Simulation summary

HSE06+D3 predicts that W13Mo12Se24S26 (P-6) has a unit cell volume of 1391 Å³ and a number of formula units Z of 1. r2SCAN predicts that Sc31GaO32(O2)16 (Cm) has a unit cell volume (Z = 2) of 2016 Å³.